Calculated properties

## tetragonal Sn4GeTe5 (space group I4, No. 79)
r2SCAN + SOC results
remark: The undoped crystal's own electrons and holes change the coefficient by 10 μV/K or more up to 10¹⁹ per cm³ at 600 K and up to 10²⁰ at 900 K, and the second set's often at heavier doping and lower temperature too. Those values hang on the gap, and on giving electrons and holes the same relaxation time. r2SCAN usually makes a gap too narrow. HSE06 gives these bands a gap of 0.35 eV
intrinsic S at T = 300 K (DOS scattering model): 177 μV K⁻¹
intrinsic S at T = 600 K (DOS scattering model): 85 μV K⁻¹
intrinsic S at T = 900 K (DOS scattering model): 66 μV K⁻¹